Simulation summary

A neutral Pd vacancy in Sr2PdAl (R3m) (28-atom cell) was studied in PBEsol, where its density of electronic states g(E) within roughly 0.4 eV on either side of the Fermi level equals 0.881 states/eV per atom.
Within PBEsol+SOC, NaTi₂O₄ (Fd3̄m) is found to have a density of electronic states g(E) within roughly 0.4 eV on either side of the Fermi level of 0.345 states/eV per atom.